Calculated properties

TlCdVF6 (Imma, No. 74) by r²SCAN+U shifted to the HSE06 gap => refractive index na at 589 nm 1.67, refractive index along the b axis at 589 nm 1.62, refractive index along the c axis at 589 nm 1.67
WCo2Rh (Cmcm) by r2SCAN meta-GGA => tungsten electric field gradient (Vzz) -8.22 ×10²¹ V/m², W quadrupolar asymmetry parameter ηQ 0.19, cobalt electric field gradient (Vzz) 2.34 ×10²¹ V/m², Co quadrupolar asymmetry parameter ηQ 0.99, Co quadrupolar coupling magnitude 23.8 MHz, frequency of the uppermost Co NQR line 4.56 MHz
MgZn2N2 (Ibca) by r2SCAN meta-GGA => E_form -0.34 eV atom⁻¹
TaNiTe5 (Cmcm, No. 63) by r²SCAN + spin-orbit coupling (remark: The undoped crystal's own electrons and holes change the coefficient by 10 μV/K or more up to 10²¹ per cm³ at 300 K, up to 10²¹ at 600 K and up to 10²¹ at 900 K, and the second set's often at heavier doping and lower temperature too. Those values, of which some even have their sign reversed, hang on the overlap, and on giving electrons and holes the same relaxation time. r2SCAN can close a real gap. HSE06 gives these bands no gap) => intrinsic Seebeck coefficient along the a axis at 300 K 0 uV/K, intrinsic Seebeck coefficient along the a axis at 600 K 2 uV/K, intrinsic Seebeck coefficient along the a axis at 900 K 5 uV/K, intrinsic b-axis thermopower at 300 K 14 uV/K, intrinsic b-axis thermopower at 600 K 23 uV/K, intrinsic b-axis thermopower at 900 K 31 uV/K
ZnGa2Te2S2 (P1, No. 1), CB electrons by r²SCAN + spin-orbit coupling => max. power factor/τ (Seebeck magnitude ≥ 100 μV/K, T = 300 K) 8.4 ×10¹⁰ W/(m K² s)
Cr2(SO4)3 (R-3, No. 148) by HSEsol => spin moment of chromium 2.41 μ_B
SrAg2NpBr8 (P-1) by r²SCAN+U => average Bader volume of Ag 24.3 Å³, average Bader volume of Sr 20.4 Å³, average Bader volume of Np 19.7 Å³, average Bader volume of Br 39.6 Å³
Ba2Y3Si2O8F5 (Pba2, No. 32) by HSE06 hybrid DFT => computed band gap 6.70 eV
Ca2Ag3TaO6 (C2/m, No. 12) by r2SCAN meta-GGA => rms vibrational amplitude of silver along a single axis at T = 298 K 0.130 Å, rms vibrational amplitude of calcium along a single axis at T = 298 K 0.093 Å, rms vibrational amplitude of tantalum along a single axis at T = 298 K 0.071 Å, rms vibrational amplitude of oxygen along a single axis at T = 298 K 0.089 Å
ScAl2N3 (I-4m2, No. 119), uniaxially strained by -1.5% along [100] by r2SCAN meta-GGA => ΔE vs. the undeformed cell 2.284 meV per atom, uniaxial stress (tension positive) -4.039 GPa
BaGaAsO (P63mc) by r2SCAN meta-GGA => Ga quadrupolar coupling magnitude 20.9 MHz, frequency of the uppermost Ga NQR line 10.5 MHz, arsenic electric field gradient (Vzz) -16.3 ×10²¹ V/m², As quadrupolar asymmetry parameter ηQ 0.00, As quadrupolar coupling magnitude 123 MHz, frequency of the uppermost As NQR line 61.3 MHz
LaGa3Al (I4mm) by PET-OMAD-S (machine-learned potential) (remark: doubtful: it relaxed to a cell whose proportions differ from the given one's by over 8%) => mean atomic volume 20.0 Å^3/atom
Cu2NiSiS4 (Fmm2, No. 42), T = 300 K by r2SCAN meta-GGA => heat-carrier mean free path (median) 150 nm, κ-weighted median phonon speed 3.0 km s⁻¹, median phonon lifetime (heat-carrying modes) 38 ps
LaAlTe2 (Pm, No. 6), T = 600 K by r²SCAN+rVV10 => heat-carrier mean free path (median) 15 nm, κ-weighted median phonon speed 2.1 km s⁻¹, median phonon lifetime (heat-carrying modes) 7.1 ps
MgSb2Se4 (C2/m, No. 12) by r²SCAN and r²SCAN+rVV10 => ε∞ 8.60, ε_ion 12.0, refractive index n 2.93, birefringence Δn 0.662, electronic zero-frequency reflectivity R(0) 0.242, high-frequency polarizability α∞ 34.0 Å³ per formula unit
Gd2Ir3Al9 (Cmcm, No. 63) by r2SCAN meta-GGA (remark: metallic, and in good metals electrons carry most of the heat) => Pugh's ratio B/G 1.54, speed of sound (longitudinal) 5.67 km s⁻¹, speed of sound (transverse waves) 3.34 km s⁻¹, average sound velocity 3.71 km s⁻¹, Debye temperature 432 K, κph,min 1.1 W/m-K
Hf2MnFe5B2 (P4/mbm, No. 127) by r2SCAN meta-GGA => net spin moment 1.01 μ_B/atom
Sr2LaFe3O9 (P-3m1, No. 164) by r²SCAN+U => splitting between the top valence band and the next same-spin band 0.00 eV
MoSSe monolayer (S side down) in contact with WSi2 (110) by r²SCAN+rVV10 => unrelaxed work of adhesion 1.016 J/m2, equilibrium interlayer distance deq 2.623 Å, contact work function 4.298 eV, change in E_vac after adding the 2D layer -0.195 eV
RbAgZrSeS2 (P21/m) by r²SCAN+rVV10 => rms vibrational amplitude of rubidium along a single axis at T = 298 K 0.141 Å, rms vibrational amplitude of silver along a single axis at T = 298 K 0.131 Å, rms vibrational amplitude of zirconium along a single axis at T = 298 K 0.095 Å, rms vibrational amplitude of selenium along a single axis at T = 298 K 0.111 Å, rms vibrational amplitude of sulfur along a single axis at T = 298 K 0.096 Å
K2BePo2 (Ibam) by r²SCAN+rVV10 => potassium electric field gradient (Vzz) 0.84 ×10²¹ V/m², K quadrupolar asymmetry parameter ηQ 0.99, K quadrupolar coupling magnitude 1.22 MHz, frequency of the uppermost K NQR line 0.703 MHz, beryllium electric field gradient (Vzz) -0.025 ×10²¹ V/m², Be quadrupolar asymmetry parameter ηQ 0.82
TiSn3O8 (Immm), Sn-site Dy, 2b site (0, 0.5, 0.5) by r²SCAN with HSE06 band edges (remark: further charges may be stable; 4f levels left out) => acceptor ionization energy (−/0) 0.54 eV, (−/0) thermodynamic transition level below the conduction band edge 3.22 eV
Y2GeMoO8 (I-4) by HSE06 hybrid DFT => computed band gap 3.88 eV
La3CuO2S3 (Pnma, No. 62), vacancy on the S sublattice (VS), 4c site at fractional coordinates (0.28, 0.25, 0.71), growth optimized for forming this defect by r²SCAN with HSE06 band edges => formation energy in the +2 charge state with the Fermi level at the valence band maximum -0.03 eV